Simulation summary

CdZnPt4Ca4 (Pmmn), (2,2) superlattice | DFT-HSE06 | N(E) within ~0.4 eV of EF 0.322 states/eV per atom
Ga2PdCaSi (I4mm) | DFT-PBEsol (remark: without LO-TO splitting) | ω_max(Γ) 343 1/cm
SnCa2GeO6 (I4/m), constrained to the Ca2TiGeO6 lattice | evGW@r2SCAN | theoretical band-gap energy 6.0 eV
Ga2TeS2 (Cc), point defect F_S, Wyckoff position 4a (0.19, 0.09, 0.61) | r2SCAN+rVV10 with HSE06 band edges | emission FWHM at 300 K for hole capture in charge state -1 0.44 eV
FeYGe(100) surface (I4/mmm), slab thickness = 6.0 Å | PBEsol+DMFT | largest paramagnetic-state d-shell local moment at long times 1.270 μ_B | largest unscreened (instantaneous) d-shell local moment 2.054 μ_B | quasiparticle mass renormalization 2.279
rutile ZnF2 (P42/mnm) | PBE+D3 | formation energy -2.3 eV/atom [experiment: formation enthalpy = -736.4 kJ/mol (298 K)]
BaCu2GeS4 (P3121), La on Ba's site, in the growth that favours it most | r2SCAN with HSE06 band edges | ΔHf (EF = E_VBM + Eg/2) 0.48 eV
Al6Co5 (Immm) | DFT-r2SCAN | atomic volume 12 Å3/atom
Al4NAs2Bi (I-4) | DFT-PBEsol (remark: without LO-TO splitting) | ω_max(Γ) 544 1/cm
Ru2TaY (Fm-3m) | Eliashberg theory (on r2SCAN's linear response, with PBEsol's spin-orbit correction) | electronic heat capacity coefficient calculated with r2SCAN, after any correction for spin-orbit interaction 1.43 mJ/(mol K²) | anisotropic Eliashberg Tc with the r2SCAN functional (incl. SOC correction, if any) 0.0 K | r2SCAN electron-phonon coupling constant λ including any spin-orbit correction 0.10 | isotropic Eliashberg Tc (r2SCAN, SOC-corrected where applicable) 0.0 K | λ × mean-squared phonon energy 34.4 meV² | α²F-weighted log-average phonon energy from r2SCAN, including any correction for SOC 16.5 meV
monoclinic NiP2 | DFT-r2SCAN | Pugh's ratio B/G 1.57 | speed of sound (longitudinal) 6.98 km/s | shear sound velocity 4.09 km/s | mean sound velocity vm 4.54 km/s | ΘD 552 K | minimum lattice thermal conductivity κ_min 1.4 W/m·K
Pt2Nb (Immm) | PET-OMat-S (machine-learned potential) | lowest q = 0 optical phonon frequency ν_opt (minus sign if imaginary) 97.18 1/cm
Bi2Pb3S6 (Cmcm) | DFT (LDA) (remark: from a calculation that gave no moduli) | C11 106 GPa | C12 48.9 GPa | C13 38.9 GPa | C33 102 GPa | C44 -0.8 GPa | C66 43.8 GPa
SnLiK (I4/mmm), Sn-119 Moessbauer spectrometry | DFT-r2SCAN | Sn Mössbauer isomer shift with respect to CaSnO3 or SnO2 2.14 mm/s | nuclear quadrupole splitting of Sn 0.08 mm/s | Vzz(Sn) -1.02 ×10²¹ V/m² | ηQ(Sn) 0.00
LiTiP2O7 (P21) | r2SCAN+U | average atomic basin volume of lithium from Bader analysis 3.5 Å^3 | average atomic basin volume of titanium from Bader analysis 8.2 Å^3 | average atomic basin volume of phosphorus from Bader analysis 2.8 Å^3 | average atomic basin volume of oxygen from Bader analysis 16.4 Å^3
ZrY2N3 (C2/m), spin-orbit: if heavy | r2SCAN with the coupling to phonons | electronic heat capacity coefficient calculated with r2SCAN, after any correction for spin-orbit interaction 3.63 mJ/(mol K²)
NiP2O6(11-1) surface (C2/c), terminated by O (out of PO), with P, O, O (out of NiO), O and 2 O beneath, from the bulk band edges | DFT-HSE06 | CBM depth below vacuum 4.3 eV
SrMg9Ag2 (I41/amd) | DFT-r2SCAN | unscreened plasma frequency 3.75 eV | RMS Fermi velocity 5.15 ×10⁵ m/s | ρ0λ product 19.6 ×10⁻¹⁶ Ω m² | minimum plasma energy ħω_p 2.89 eV | maximum plasma frequency 4.12 eV | product of resistivity and electron mean free path along the most favourable axis 16.8 ×10⁻¹⁶ Ω m²
PtSrAsO6 (P312) | DFT-r2SCAN | product of resistivity and electron mean free path along the least favourable axis 192 ×10⁻¹⁶ Ω m² | current spin polarisation P -100 %
a-Si-Sr-O-N (cation ratio Si:Sr = 95:5, N/(N+O) = 0.48) | r2SCAN+rVV10 (remark: a learned potential made the glass) | ion-clamped dielectric constant 3.07 | static dielectric constant ε0 6.74
Rb6H5Cl (C2/m) | r2SCAN+rVV10 | ω_max 758 1/cm | frequency of the highest longitudinal optical (LO) mode at the Γ point 758 1/cm | mean phonon frequency 275 1/cm | ΘD from the first moment of the phonon DOS 527 K | width of the largest phonon bandgap 268 1/cm | zero-point energy (ZPE) 51.1 meV atom⁻¹
Hf4Ni3Rh (Pmm2) | DFT-r2SCAN | elastic tensor component C44 69.2 GPa | elastic tensor component C55 4.8 GPa | elastic tensor component C66 84.4 GPa
ZnRu4Si3 (P4/mmm) | DFT-r2SCAN (remark: metallic, and in good metals electrons carry most of the heat) | Pugh's ratio B/G 2.19 | speed of sound (longitudinal) 6.79 km/s | shear sound velocity 3.62 km/s | mean sound velocity vm 4.05 km/s | ΘD 519 K | minimum lattice thermal conductivity κ_min 1.4 W/m·K
Lu2ZnS4 (Pnma) | DFT-r2SCAN | formation energy -1.9 eV/atom